| Crystal | Symmetry | Theory | Result |
|---|---|---|---|
| lithium titanium vanadium nitride Li₂Ti₂VN₅ | Cc | r2SCAN meta-GGA | volume of the conventional unit cell (Z = 4) 427.2 Å³ |
| Ba₂FeO₃Br | P4/nmm | r2SCAN+U+rVV10 | volume of the conventional unit cell 260.1 Å³; number of formula units Z 2 |
| manganese nickel telluride MnNiTe₂ | P-3m1 | SevenNet-0 (machine-learned potential) | volume of the conventional unit cell 82.26 Å³; number of atoms in the cell 4 |
| mercury zinc sulfide Hg₃Zn₅S₈ | Pm | PET-OMat-S (machine-learned potential) | volume of the conventional unit cell 360.9 Å³; number of formula units Z 1 |
| TiOsTe | F-43m | HSE06 hybrid DFT | volume of the conventional unit cell (Z = 4) 227.0 Å³ |
| Sb₃S₄ | P6₃/m | r2SCAN meta-GGA | volume of the conventional unit cell (Z = 2) 353.4 Å³; volume per atom 25.25 Å³ |
| chromium vanadium oxide CrVO₄ | Cmmm | DFT (PBE) | volume of the conventional unit cell 117.9 Å³; number of atoms in the cell 12; volume per atom 9.825 Å³ |
| cesium lanthanum cadmium sulfide CsLaCdS₃ | Cmcm | DFT (PBEsol) | volume of the conventional unit cell (24 atoms) 720.8 Å³ |
| tin silicide SnSi₅ | I-4m2 | DFT (PBEsol) | volume of the conventional unit cell (Z = 2) 265.5 Å³; volume per atom 22.13 Å³ |
| Mg₂Cd₂STe₃ | Pmm2 | HSE06 hybrid DFT | volume of the conventional unit cell (8 atoms) 252.7 Å³ |
| lithium lanthanum selenide Li₂LaSe₂ | P-3m1 | r2SCAN+rVV10 | volume of the conventional unit cell 440.6 Å³; number of atoms in the cell 20; volume per atom 22.03 Å³ |
| TlGaPAs | R3m | DFT (PBE) | volume of the conventional unit cell (hexagonal axes) 313.5 Å³; number of atoms in the cell 12 |
| ScMgGa intermetallic | P6₃/mmc | r2SCAN meta-GGA | volume of the conventional unit cell (6 atoms) 117.4 Å³; volume per atom 19.56 Å³ |
| Li2ThSnSe4 | P2/m | PET-MAD-S 1.6 (machine-learned potential) | volume of the conventional unit cell 196.9 Å³; number of atoms in the cell 8 |
| zirconium osmium silicide ZrOsSi | P-62m | r2SCAN meta-GGA | volume of the conventional unit cell 143.4 Å³; number of formula units Z 3 |
| NpSe3 | P21/m | rVV10 | volume of the conventional unit cell 221.2 Å³; number of formula units Z 2 |
| cadmium lead oxide CdPbO₃ | R-3c | r2SCAN meta-GGA | volume of the conventional unit cell (hexagonal axes) 437.6 Å³; number of formula units Z 6 |
| PdP2S6 | Pmna | MACE-MPA-0 (machine-learned potential) | volume of the conventional unit cell 417.4 Å³; number of atoms in the cell 18; volume per atom 23.19 Å³ |
| Hf₄CN₃ | Cmmm | r2SCAN meta-GGA | volume of the conventional unit cell 187.6 Å³; number of formula units Z 2; volume per atom 11.73 Å³ |
| TlLaI | P-3m1 | r2SCAN+rVV10 | volume of the conventional unit cell (Z = 2) 221.2 Å³ |
| InAgZn intermetallic | P-6m2 | AM05 | volume of the conventional unit cell (Z = 1) 56.12 Å³; volume per atom 18.71 Å³ |
| Cd₇PbS₇Se | R3m | SevenNet-l3i5 (machine-learned potential) | volume of the conventional unit cell (hexagonal axes, Z = 3) 1326 Å³ |
| WPt₅ intermetallic | Cmmm | PET-MAD-S 1.6 (machine-learned potential) | volume of the conventional unit cell (Z = 2) 183.9 Å³ |
| matlockite PbFCl | - | DFT (PBEsol) | volume of the conventional unit cell 118.8 Å³; number of formula units Z 2; volume per atom 19.79 Å³ |
| Cu2CaGeTe4 | Ama2 | DFT (PBEsol) | volume of the conventional unit cell (Z = 4) 845.9 Å³ |
| FeMo₂Mn intermetallic | F-43m | AM05 | volume of the conventional unit cell 209.0 Å³; number of formula units Z 4 |
| AuAg₂In₂ intermetallic | I4mm | DFT (PBEsol) | volume of the conventional unit cell (Z = 2) 193.4 Å³ |
| cubic perovskite NaMgF₃ | - | r2SCAN+rVV10 | volume of the conventional unit cell (5 atoms) 58.09 Å³ |
| TiRuCoGa intermetallic | F-43m | HSE06 hybrid DFT | volume of the conventional unit cell 206.1 Å³; number of atoms in the cell 16; volume per atom 12.88 Å³ |
| In₃GaN₃Sb | Cm | SevenNet-0 (machine-learned potential) | volume of the conventional unit cell (16 atoms) 313.1 Å³; volume per atom 19.57 Å³ |
| CsCdAs₃O₆ | R3 | MACE-MPA-0 (machine-learned potential) | volume of the conventional unit cell (hexagonal axes) 716.7 Å³; number of formula units Z 3; volume per atom 21.72 Å³ |
| Sb₂SSeTe | Pm | rev-vdW-DF2 | volume of the conventional unit cell (Z = 2) 281.3 Å³ |